DFT results

Task: estimate the DFT (PBE) result for EuZn (space group Pm-3m).
Answer: volume of the conventional unit cell (2 atoms) 52.16 Å³

Task: estimate the PBE+D3 result for Mg3ZnSe4 (space group P4/mmm).
Answer: cell volume V (8 atoms) 159.6 Å³

Task: estimate the DFT (r2SCAN) result for ScAlNb$_{2}$O$_{8}$ (space group C222, orthorhombic).
Answer: unit-cell volume (Z = 2) 295.2 Å³

Q: What does DFT (r2SCAN) give for Mn$_{5}$Pd (space group Amm2, orthorhombic)?
A: The cell volume is 134.2 Å³ and the number of formula units Z is 2.

Q: What does DFT (r2SCAN) give for RbNaCdTe$_{2}$ (space group I$\bar{4}$m2, tetragonal)?
A: The unit cell volume is 351.9 Å³, the number of formula units Z is 2 and the volume per atom is 35.19 Å³.

Task: estimate the rSCAN result for K$_{2}$Li$_{4}$BiAs (space group Pmm2, orthorhombic).
Answer: unit-cell volume (8 atoms) 211.8 Å³ and volume per atom 26.48 Å³

Q: What does PBE0 give for orthorhombic antiperovskite Sr$_{3}$SiO?
A: The unit cell volume (Z = 4) is 511.8 Å³.

Q: What does BEEF-vdW give for CuGaSn (space group Fmmm, orthorhombic)?
A: The conventional cell volume (Z = 8) is 466.3 Å³.

Q: What does DFT (r2SCAN) give for BaAg$_{2}$As$_{2}$ (space group I4/mmm, tetragonal)?
A: The cell volume V is 235.4 Å³ and the number of formula units Z is 2.

Task: estimate the DFT (PBEsol) result for RbK5Cl6 (space group C2/m).
Answer: cell volume V 740.4 Å³ and number of atoms in the cell 24

Task: estimate the DFT (r2SCAN) result for Hf$_{2}$Zr (space group Cmcm, orthorhombic).
Answer: unit cell volume 272.8 Å³, number of formula units Z 4 and volume per atom 22.73 Å³

Q: What does DFT (r2SCAN) give for Zn$_{3}$GeO$_{5}$ (space group Pmn2$_{1}$, orthorhombic)?
A: The unit cell volume is 918.0 Å³ and the number of formula units Z is 8.

Q: What does r²SCAN+rVV10 give for ThPa$_{3}$C$_{4}$ (space group P4/mmm, tetragonal)?
A: The cell volume (8 atoms) is 135.9 Å³ and the volume per atom is 16.99 Å³.

Task: estimate the r²SCAN+rVV10 result for Bi$_{2}$Sb$_{2}$Po$_{3}$Se$_{3}$ (space group R3m, rhombohedral).
Answer: unit cell volume (hexagonal axes, 30 atoms) 951.3 Å³

Q: What does DFT (PBEsol) give for TaW$_{6}$ (space group R$\bar{3}$, rhombohedral)?
A: The unit cell volume (hexagonal axes) is 334.0 Å³ and the number of atoms in the cell is 21.

Q: What does DFT (r2SCAN) give for PdAu (space group I4$_{1}$/amd, tetragonal)?
A: The conventional cell volume is 129.4 Å³ and the number of formula units Z is 4.